Computed values

When tetragonal Tl2CaSnTe4 [I-42m] is calculated with r2SCAN+rVV10, the unit cell volume (Z = 2) is 537.9 Å³.
We ran GFN1-xTB (tight binding) on tetragonal Al4PAs2Sb [P-42m] and found that its unit cell volume is 178.9 Å³ and its number of atoms in the cell is 8.
We ran r²SCAN on trigonal Pb3Si4C5 [P3m1] and found that its unit cell volume (12 atoms) is 202.5 Å³.
When orthorhombic U3Co2Ge7 [Cmmm] is calculated with r²SCAN, the unit cell volume is 435.8 Å³ and the number of formula units Z is 2.
When monoclinic MgPu2O8 [C2/m] is calculated with r²SCAN, the unit cell volume is 282.7 Å³ and the number of atoms in the cell is 22.
We ran r²SCAN on tetragonal PrB4C2 [I4/mmm] and found that its unit cell volume is 122.9 Å³ and its number of formula units Z is 2.
We ran PET-OMat-S (machine-learned potential) on monoclinic NiAl3 [C2/m] and found that its unit cell volume is 115.7 Å³, its number of formula units Z is 2 and its volume per atom is 14.46 Å³.
When orthorhombic HfWO5 [Pmn21] is calculated with TPSS, the unit cell volume is 202.8 Å³ and the number of formula units Z is 2.
When triclinic C12H17N3O3 [P-1] is calculated with r2SCAN+rVV10, the unit cell volume (70 atoms) is 590.8 Å³.
We ran GGA-PBEsol on triclinic CdHgZn2S4 [P1] and found that its unit cell volume is 352.1 Å³ and its number of formula units Z is 2.
We ran GGA-PBE on orthorhombic RuNbO4 [Cmmm] and found that its unit cell volume is 137.2 Å³, its number of formula units Z is 2 and its volume per atom is 11.44 Å³.
When tetragonal SrMgAl3 [I-4m2] is calculated with DFT-LDA, the unit cell volume is 222.7 Å³ and the number of atoms in the cell is 10.
When tetragonal Al6P5As [P-4m2] is calculated with DFT-LDA, the unit cell volume is 246.3 Å³, the number of atoms in the cell is 12 and the volume per atom is 20.53 Å³.
We ran r2SCAN+rVV10 on monoclinic GeS4 [P21] and found that its unit cell volume is 1066 Å³ and its number of atoms in the cell is 40.
We ran r²SCAN on Mo3InS3 [P63/m] and found that its unit cell volume is 291.6 Å³ and its number of atoms in the cell is 14.
When monoclinic CuAl(SO4)2 [C2/m] is calculated with r²SCAN, the unit cell volume is 300.2 Å³ and the number of atoms in the cell is 24.